TiAg$_{2}$ (I4/mmm) | PBEsol+DMFT | Sommerfeld coefficient γ: 11.886 mJ/(mol K²)
SrNiCuIn (R3m) | r2SCAN | energy above hull (E$_{hull}$): 81 meV per atom | cohesive energy E$_{c}$: 3.39 eV atom⁻¹ | electronic density of states at the Fermi level N(E$_{F}$): 0.50 per eV per atom | bare linear specific-heat coefficient γ$_{b}$: 4.72 mJ/(mol K²) | ρ: 6.02 g/cm^3
RbErZnTe3 (Cmcm) | r2SCAN+rVV10 | vibrational entropy at 50 K: 54.6 J/(mol K) | vibrational entropy at 100 K: 127.8 J/(mol K) | vibrational entropy at 200 K: 222.0 J/(mol K) | vibrational entropy at 298 K: 279.6 J/(mol K) | vibrational entropy at 600 K: 382.8 J/(mol K) | vibrational entropy at 1000 K: 459.0 J/(mol K)
BaBi$_{2}$Nb$_{2}$O$_{9}$ (Cmc2$_{1}$) | r2SCAN | C$_{v}$(50 K): 62 J/(mol K) | C$_{v}$(100 K): 137 J/(mol K) | C$_{v}$(200 K): 234 J/(mol K) | C$_{v}$(298 K): 281 J/(mol K) | C$_{v}$(600 K): 328 J/(mol K) | C$_{v}$(1000 K): 342 J/(mol K)
Nb3WMo4 (P4/mmm) | PBEsol+DMFT | Sommerfeld coefficient γ: 11.448 mJ/(mol K²)
HfTiW$_{4}$N$_{2}$ (P4mm), (1,1) superlattice | PBEsol+DMFT | Sommerfeld coefficient γ: 10.912 mJ/(mol K²)
Y$_{5}$RhIn$_{2}$ (Pbam) | r2SCAN | energy above hull (E$_{hull}$): 36 meV per atom | cohesive energy E$_{c}$: 4.45 eV atom⁻¹ | electronic density of states at the Fermi level N(E$_{F}$): 0.67 per eV per atom | bare linear specific-heat coefficient γ$_{b}$: 12.56 mJ/(mol K²) | ρ: 5.92 g/cm^3
Zr$_{5}$Ru$_{4}$Ga (P4/mmm) | r2SCAN | energy above hull (E$_{hull}$): 65 meV per atom | cohesive energy E$_{c}$: 6.30 eV atom⁻¹ | electronic density of states at the Fermi level N(E$_{F}$): 0.47 per eV per atom | bare linear specific-heat coefficient γ$_{b}$: 11.1 mJ/(mol K²) | ρ: 8.77 g/cm^3
LuCu$_{2}$O$_{4}$ (I4$_{1}$/a) | r2SCAN | C$_{v}$(50 K): 18.9 J/(mol K) | C$_{v}$(100 K): 53.9 J/(mol K) | C$_{v}$(200 K): 106.4 J/(mol K) | C$_{v}$(298 K): 135.1 J/(mol K) | C$_{v}$(600 K): 162.4 J/(mol K) | C$_{v}$(1000 K): 170.1 J/(mol K)
YCuSeS (P3m1) | r2SCAN | vibrational entropy at 50 K: 16.0 J/(mol K) | vibrational entropy at 100 K: 49.6 J/(mol K) | vibrational entropy at 200 K: 103.2 J/(mol K) | vibrational entropy at 298 K: 139.6 J/(mol K) | vibrational entropy at 600 K: 207.2 J/(mol K) | vibrational entropy at 1000 K: 257.6 J/(mol K)
B20 PdAl | r2SCAN | vibrational entropy at 50 K: 3.8 J/(mol K) | vibrational entropy at 100 K: 16.0 J/(mol K) | vibrational entropy at 200 K: 39.8 J/(mol K) | vibrational entropy at 298 K: 57.2 J/(mol K) | vibrational entropy at 600 K: 90.4 J/(mol K) | vibrational entropy at 1000 K: 115.4 J/(mol K)
Ni3Al4 with Pb on 3 of 32 Al sites | r2SCAN (remark: it fails the test of stability) | volume change relative to the constituent elements: -6.37 % | heat of formation (ΔH$_{form}$): -0.5244 eV/atom | energy with respect to the most stable combination of other phases: 0.1017 eV/atom
TiPtSi (Pnma) | r2SCAN | heat capacity C$_{p}$ at 300 K: 68.1 J/(mol K) | specific heat capacity at 300 K: 0.251 J/g·K | molar electronic heat capacity C$_{e}$: 0.6 J/(mol K)
Sc7Pt2S2 (Imm2) | r2SCAN | energy above hull (E$_{hull}$): 33 meV per atom | cohesive energy E$_{c}$: 5.44 eV atom⁻¹ | electronic density of states at the Fermi level N(E$_{F}$): 0.74 per eV per atom | bare linear specific-heat coefficient γ$_{b}$: 19.1 mJ/(mol K²) | ρ: 5.89 g/cm^3 | ΔH$_{f}$ (incl. SOC): -1.312 eV atom⁻¹
La$_{4}$FeAg (C2/c) | r2SCAN | energy above hull (E$_{hull}$): 84 meV per atom | cohesive energy E$_{c}$: 3.88 eV atom⁻¹ | electronic density of states at the Fermi level N(E$_{F}$): 0.87 per eV per atom | bare linear specific-heat coefficient γ$_{b}$: 12.36 mJ/(mol K²) | ρ: 6.58 g/cm^3
SrPt$_{2}$InSi (P4/nmm) | r2SCAN | energy above hull (E$_{hull}$): 0.0 meV per atom | cohesive energy E$_{c}$: 4.99 eV atom⁻¹ | electronic density of states at the Fermi level N(E$_{F}$): 0.50 per eV per atom | bare linear specific-heat coefficient γ$_{b}$: 5.90 mJ/(mol K²) | ρ: 10.07 g/cm^3 | ΔH$_{f}$ (incl. SOC): -0.919 eV atom⁻¹
Al$_{3}$PAsSb (P3m1) | r2SCAN | lowest optical-branch frequency at the BZ center (negative for an imaginary mode): 59.04 cm^-1 | directionally averaged linear coefficient of thermal expansion (CTE) at 300 K: 4.144 ×10⁻⁶ K⁻¹ | α$_{⊥c}$(300 K): 4.401 ×10⁻⁶ K⁻¹ | linear thermal expansion coefficient parallel to the c axis at 300 K: 3.631 ×10⁻⁶ K⁻¹ | average Grüneisen parameter at 300 K: 0.586 | isobaric heat capacity C$_{p}$ at T = 300 K: 131.34 J/(mol K)
Ca$_{2}$Pd$_{3}$O$_{8}$ (R$\bar{3}$m) | r2SCAN | vibrational entropy at 50 K: 10 J/(mol K) | vibrational entropy at 100 K: 42 J/(mol K) | vibrational entropy at 200 K: 130 J/(mol K) | vibrational entropy at 298 K: 214 J/(mol K) | vibrational entropy at 600 K: 406 J/(mol K) | vibrational entropy at 1000 K: 563 J/(mol K)
a-Se$_{51}$Sb$_{23}$As$_{17}$P$_{9}$ | r2SCAN+rVV10 (remark: a learned potential made the glass) | lattice vibrational entropy at 300 K: 5.05 k_B per atom | phonon zero-point energy: 26.0 meV per atom
MgAl$_{2}$TeSe$_{3}$ (P1) | r2SCAN+rVV10 | C$_{v}$(50 K): 53.9 J/(mol K) | C$_{v}$(100 K): 98.7 J/(mol K) | C$_{v}$(200 K): 143.5 J/(mol K) | C$_{v}$(298 K): 158.9 J/(mol K) | C$_{v}$(600 K): 170.1 J/(mol K) | C$_{v}$(1000 K): 172.9 J/(mol K)
NiGe$_{14}$Si$_{17}$ (Pm) | r2SCAN | energy above hull (E$_{hull}$): 79 meV per atom | cohesive energy E$_{c}$: 4.28 eV atom⁻¹ | electronic density of states at the Fermi level N(E$_{F}$): 0.07 per eV per atom | bare linear specific-heat coefficient γ$_{b}$: 5.1 mJ/(mol K²) | ρ: 3.85 g/cm^3
PdCuZnGa (F$\bar{4}$3m) | r2SCAN | energy above hull (E$_{hull}$): 47 meV per atom | cohesive energy E$_{c}$: 3.41 eV atom⁻¹ | electronic density of states at the Fermi level N(E$_{F}$): 0.27 per eV per atom | bare linear specific-heat coefficient γ$_{b}$: 2.52 mJ/(mol K²) | ρ: 9.34 g/cm^3
Sc$_{6}$AuAl$_{5}$ (Cmmm) | r2SCAN | energy above hull (E$_{hull}$): 41 meV per atom | cohesive energy E$_{c}$: 4.31 eV atom⁻¹ | electronic density of states at the Fermi level N(E$_{F}$): 0.52 per eV per atom | bare linear specific-heat coefficient γ$_{b}$: 14.6 mJ/(mol K²) | ρ: 4.30 g/cm^3 | ΔH$_{f}$ (incl. SOC): -0.516 eV atom⁻¹
FeRuP2 (P21/m) | r2SCAN | energy above hull (E$_{hull}$): 24 meV per atom | cohesive energy E$_{c}$: 4.95 eV atom⁻¹ | electronic density of states at the Fermi level N(E$_{F}$): 0.32 per eV per atom | bare linear specific-heat coefficient γ$_{b}$: 3.04 mJ/(mol K²) | ρ: 7.31 g/cm^3